First-principles data

Zr₄SeS₃ (space group C2) by r2SCAN -> unit cell volume 295.3 Å³, number of formula units Z 2
SrCaHgSn (space group I4̄m2) by PBE -> unit cell volume 247.0 Å³, number of atoms in the cell 8, volume per atom 30.87 Å³
BaNiSn₂Ge (space group I4mm) by r2SCAN -> unit cell volume 237.2 Å³, number of formula units Z 2, volume per atom 23.72 Å³
CsK₂RbAu₂P₂ (space group Pm) by r²SCAN+SOC -> unit cell volume 247.0 Å³, number of formula units Z 1
ZrTiN (space group Pmn2₁) by PBE -> unit cell volume (6 atoms) 85.68 Å³, volume per atom 14.28 Å³
Tl₃BaCl₅ (space group I4/mmm) by r2SCAN -> unit cell volume (36 atoms) 1093 Å³, volume per atom 30.35 Å³
ZrTiSi₂O₈ (space group C222) by PET-MAD-S 1.6 (machine-learned potential) -> unit cell volume (24 atoms) 256.6 Å³, volume per atom 10.69 Å³
Sc₄InN₅ (space group Immm) by PET-OMat-S+D3(BJ) (machine-learned potential) -> unit cell volume 230.4 Å³, number of formula units Z 2, volume per atom 11.52 Å³
Fe7Si (space group I4/mmm) by PET-OMat-S (machine-learned potential) -> unit cell volume 179.5 Å³, number of formula units Z 2, volume per atom 11.22 Å³
Ba4PtO6 (space group R-3c) by HSE06 -> unit cell volume (hexagonal axes, 66 atoms) 1148 Å³
Fe₂IrPd₂Pt₂ (space group C2/m) by r2SCAN -> unit cell volume (Z = 2) 201.0 Å³
InGa₂BP₄ (space group Amm2) by PBEsol -> unit cell volume (16 atoms) 305.1 Å³
Rb2ThAu2S4 (space group C2/m) by r²SCAN+SOC -> unit cell volume 485.2 Å³, number of formula units Z 2
Ca3Sn2PbTe6 (space group C2/m) by optB88-vdW -> unit cell volume 792.5 Å³, number of formula units Z 2
CaGa₂Si₂O₈ (space group P1̄) by r²SCAN+rVV10 -> unit cell volume (52 atoms) 680.7 Å³
ZnZr₃N₄ (space group I4/mmm) by MACE-MPA-0 (machine-learned potential) -> unit cell volume (16 atoms) 187.6 Å³
Hf₂CSb (space group P6₃/mmc) by PBEsol -> unit cell volume (Z = 2) 135.4 Å³, volume per atom 16.92 Å³
ScSn₃ (space group Cmcm) by r2SCAN -> unit cell volume 395.7 Å³, number of atoms in the cell 16
NaCl-type RbI by LDA -> unit cell volume 358.2 Å³, number of atoms in the cell 8
Ba₄MoO₄(PO₄)₂ (space group P3̄m1) by r2SCAN -> unit cell volume (38 atoms) 594.3 Å³
LaIrF₆ (space group P3̄1c) by r2SCAN -> unit cell volume 252.8 Å³, number of formula units Z 2, volume per atom 15.80 Å³
CuPt-ordered InAlP₂ (space group R3m) by PBEsol -> unit cell volume (hexagonal axes) 273.7 Å³, number of atoms in the cell 12
HfTe₅ (space group Cm) by LDA -> unit cell volume (Z = 2) 358.2 Å³
BaMg₂AuAg (space group I4mm) by PET-OMAD-S (machine-learned potential) -> unit cell volume (10 atoms) 250.2 Å³
Hf₄Cr₂IrRh (space group P4/mmm) by PBEsol -> unit cell volume (Z = 1) 130.6 Å³, volume per atom 16.33 Å³
CoPd₃Ni₄ (space group I4/mmm) by SevenNet-l3i5 (machine-learned potential) -> unit cell volume 203.2 Å³, number of atoms in the cell 16
Rb₂NbO₃F (space group I4mm) by vdW-DF3-opt1 -> unit cell volume (14 atoms) 227.3 Å³, volume per atom 16.24 Å³
MgRuIrSn (space group F4̄3m) by r2SCAN -> unit cell volume 249.1 Å³, number of formula units Z 4, volume per atom 15.57 Å³
Sc2Ga2SiO8 (space group C2/m) by PBEsol -> unit cell volume 276.3 Å³, number of atoms in the cell 26
Zr4TiTaN6 (space group Amm2) by PET-MAD-S 1.6 (machine-learned potential) -> unit cell volume 272.7 Å³, number of formula units Z 2
GeSi3 (space group R-3) by r2SCAN -> unit cell volume (hexagonal axes) 454.2 Å³, number of atoms in the cell 24, volume per atom 18.92 Å³
ZnIn3PTe2Se2 (space group P1) by BEEF-vdW -> unit cell volume (Z = 1) 280.5 Å³